When Ag3BiTe4 in P-1 is calculated with r2SCANh, the total spin moment per formula unit is 0.00 μB.
We ran WC on MoVN2 in P4/mmm, No. 123 (remark: doubtful) and found that its total spin moment is 0.31 μB/formula unit.
We ran r2SCAN meta-GGA on Cu2GdRbP2 in P-3m1, No. 164 and found that its total spin moment per formula unit is 0.00 μB.
We ran r2SCAN meta-GGA on Ta2HfN4 in Cmcm, No. 63 and found that its net magnetic moment per formula unit is 0.00 μB.
When Pd2Te3 in R-3m, No. 166 is calculated with optB86b-vdW, the net moment is 0.00 μB per formula unit.
We ran DFT (PBEsol) on CdZnCe in P63/mmc, No. 194 (remark: another spin order may be lower) and found that its magnetic moment is 0.87 μB per formula unit.
We ran r2SCAN meta-GGA on Ga4Ru7Fe4Re in P-43m, No. 215 and found that its net moment is 0.00 μB per formula unit.
When Th3LaC8 in C2, No. 5 is calculated with r2SCAN+rVV10, the net magnetic moment is 0.00 μB/formula unit.
We ran WC on Ga3PdSm in I-4m2, No. 119 (remark: other calculations of this phase find no net moment) and found that its total spin moment is 5.86 μB per formula unit.
When CoAl7W8O32 in Cm is calculated with r2SCAN+U, the magnetic moment is 0.00 μB/formula unit.
When double perovskite Ba2NiMoO6 in Fm-3m is calculated with vdW-DF-cx (remark: not the ground state), the magnetic moment is 1.96 μB per formula unit.
When Co2NpPa in P2221, No. 17 is calculated with r2SCAN meta-GGA, the magnetic moment per formula unit is 0.00 μB.
We ran r2SCAN+U on VLi5O2F4 in C2/m, No. 12 (remark: the magnetic order is undecided) and found that its total spin moment is 0.00 μB/formula unit.
When PbFe12O19 in P63/mmc is calculated with RPBE, the magnetic moment is 20.00 μB/formula unit.
We ran r2SCAN+D4 on AlAsO4 in P3121 and found that its magnetic moment is 0.00 μB per formula unit.
When FeCo2Pd in P4/mmm is calculated with r2SCAN meta-GGA, the total spin moment is 6.92 μB/formula unit.
When AlPt4Ni3 in I4/mmm, No. 139 is calculated with r2SCAN meta-GGA, the total spin moment per formula unit is 3.30 μB.
We ran DFT (PBEsol) on KAgI2 in Cmc21 and found that its total spin moment is 0.00 μB/formula unit.
We ran DFT-LDA on AlZr3 in Pm-3m, No. 221 and found that its total magnetic moment is 0.00 μB per formula unit.
We ran r2SCAN meta-GGA on ZnCaP2O7 in C2, No. 5 and found that its total magnetic moment is 0.00 μB per formula unit.
We ran r2SCAN meta-GGA on MgLu2CeN4 in Cmmm, No. 65 and found that its magnetic moment is 0.00 μB per formula unit.
When Sn2CuSb3 in Cc, No. 9 is calculated with r2SCAN meta-GGA, the magnetic moment is 0.00 μB/formula unit.
When NiPbAsO4 in P-1, No. 2 is calculated with PBE+U, the magnetic moment per formula unit is 0.00 μB.
When Mn2PdZn in P4/mmm is calculated with RPBE (remark: not the ground state), the magnetic moment is 7.89 μB/formula unit.